PET-OMat-S (machine-learned potential) predicts that hexagonal ZnS (zinc sulfide) [P63mc] has a unit cell volume of 646.5 Å³ and a number of formula units Z of 16.
r²SCAN gives tetragonal Rh2AuSn2 [P4/mbm] a unit cell volume (10 atoms) of 175.9 Å³.
r²SCAN predicts that V3Ni6ZnGa2 [P-3m1] has a unit cell volume (12 atoms) of 141.6 Å³.
MACE-MPA-0 (machine-learned potential) gives hexagonal Zr2NiSbP [P63/mmc] a unit cell volume (Z = 2) of 184.1 Å³.
r²SCAN predicts that tetragonal La2Pd4BiAs3 [P-4m2] has a unit cell volume (10 atoms) of 209.5 Å³ and a volume per atom of 20.95 Å³.
PET-OMat-S (machine-learned potential) gives tetragonal Sr2Pt3Sb4 [P-4m2] a unit cell volume (9 atoms) of 236.8 Å³.
r²SCAN gives orthorhombic La3InGa [Fmmm] a unit cell volume of 1215 Å³ and a number of formula units Z of 8.
r2SCAN+rVV10 predicts that CsCaBi [P-62m] has a unit cell volume (9 atoms) of 379.7 Å³.
revPBE predicts that rock-salt vanadium nitride has a unit cell volume of 71.45 Å³, a number of atoms in the cell of 8 and a volume per atom of 8.931 Å³.
r²SCAN predicts that hexagonal TiMnGe [P-62m] has a unit cell volume (Z = 3) of 137.2 Å³ and a volume per atom of 15.25 Å³.
HISS+SOC gives trigonal Mg2Cu3Sb [P-3m1] a unit cell volume of 99.53 Å³ and a number of formula units Z of 1.
r²SCAN predicts that tetragonal Mg5TeSe4 [I-4m2] has a unit cell volume of 551.6 Å³, a number of formula units Z of 2 and a volume per atom of 27.58 Å³.
GGA-PBEsol gives tetragonal GeSb2Se2Te2 [I-4m2] a unit cell volume (14 atoms) of 396.7 Å³.
SevenNet-0 (machine-learned potential) predicts that RuAgF6 [P-31c] has a unit cell volume (16 atoms) of 251.0 Å³.
GGA-PBEsol gives rhombohedral Ge3Si2 [R3m] a unit cell volume (hexagonal axes) of 652.2 Å³ and a number of atoms in the cell of 30.
PET-OMat-S (machine-learned potential) gives trigonal In3Al3PAs5 [P3m1] a unit cell volume of 311.1 Å³ and a number of formula units Z of 1.